At the r2SCAN level, LuBaP2O8 (P-3m1) (+2% biaxial strain in (0001), no Poisson relaxation) shows a density of states within about 0.4 eV of the Fermi level of 0.817 states/eV per atom, an energy relative to the unstrained cell of 7.208 meV/atom and a mean in-plane stress, positive in tension of 3.487 GPa.
According to r2SCAN, Pb3SnHg2Te6 (P3m1) has a density of states within about 0.4 eV of the Fermi level of 0.272 states/eV per atom.
According to r2SCAN, Bi4SrO6Br2 (I4/mmm) has a density of states within about 0.4 eV of the Fermi level of 0.138 states/eV per atom.
At the SG4 level, the neutral Ni self-interstitial in Al9Cu2Ni2Pt2 (P3m1) (45-atom simulation cell) shows a density of states within about 0.4 eV of the Fermi level of 0.244 states/eV per atom.